compound  symmetry  theory  result
HfTeH2  R3m, no. 160  r2SCAN+SOC  unit-cell volume (hexagonal axes, Z = 3) 165.6 Å³
LaRuNiAs2  P4/nmm  PET-OMat-S (machine-learned potential)  unit-cell volume 178.1 Å³; number of formula units Z 2
chalcopyrite silver aluminium sulfide  I-42d, no. 122  r2SCAN meta-GGA  unit-cell volume (Z = 4) 338.7 Å³
sodium erbium fluoride (NaErF4)  I41/amd, no. 141  r2SCAN meta-GGA  unit-cell volume 303.4 Å³; number of formula units Z 4; volume per atom 12.64 Å³
BAl4As4Sb  Imm2, no. 44  DFT (PBEsol)  unit-cell volume (Z = 2) 442.1 Å³; volume per atom 22.10 Å³
molybdenum dioxide (MoO2)  Fm-3m, no. 225  r2SCAN+U  unit-cell volume 120.4 Å³; number of atoms in the cell 12; volume per atom 10.03 Å³
Ag4SnBi  P4/mmm, no. 123  HSE06 hybrid DFT  unit-cell volume (6 atoms) 126.7 Å³; volume per atom 21.11 Å³
HfTiInAl  I4/mmm  PET-OMAD-S (machine-learned potential)  unit-cell volume 294.4 Å³; number of formula units Z 4; volume per atom 18.40 Å³
ZnCdHg2S3Se  Pmm2, no. 25  Stillinger-Weber (force field)  unit-cell volume 194.2 Å³; number of formula units Z 1; volume per atom 24.27 Å³
TiNbSb  P4/nmm, no. 129  PET-OMat-S (machine-learned potential)  unit-cell volume (6 atoms) 113.2 Å³
PbCd2Se3  C2/c, no. 15  HSE06 hybrid DFT  unit-cell volume (24 atoms) 601.3 Å³
Hf2TiSi6  C222  AM05  unit-cell volume 271.2 Å³; number of formula units Z 2
SrLu11Ir12  P4/mmm, no. 123  r2SCAN meta-GGA  unit-cell volume (48 atoms) 907.2 Å³; volume per atom 18.90 Å³
pyrochlore neodymium hafnate  -  r2SCAN meta-GGA  unit-cell volume 1213 Å³; number of formula units Z 8
NaLi7O4  P-43m  rSCAN  unit-cell volume (12 atoms) 107.4 Å³; volume per atom 8.950 Å³
Tl2V3O8  P4bm, no. 100  r2SCAN+U  unit-cell volume 433.2 Å³; number of formula units Z 2
Na2SrSiO4  I-42m, no. 121  MACE-MPA-0 (machine-learned potential)  unit-cell volume (Z = 2) 219.2 Å³; volume per atom 13.70 Å³
InGaTe2  I222  r2SCAN meta-GGA  unit-cell volume (16 atoms) 495.9 Å³; volume per atom 30.99 Å³
CuIn31P31At  Cm  r2SCAN+rVV10  unit-cell volume 3276 Å³; number of formula units Z 2
Hf3TaC4  Pm-3m, no. 221  r2SCAN meta-GGA  unit-cell volume (Z = 1) 96.64 Å³
SrCuGa3  Cmcm, no. 63  r2SCAN meta-GGA  unit-cell volume (20 atoms) 392.2 Å³
Ag18AuHg3In6  C2/m, no. 12  r2SCAN meta-GGA  unit-cell volume (Z = 4) 2109 Å³
ZrTaSi2  Pmmn, no. 59  DFT (PBE)  unit-cell volume (8 atoms) 137.4 Å³
BiSe2  C2/m  r2SCAN+rVV10  unit-cell volume 667.7 Å³; number of atoms in the cell 24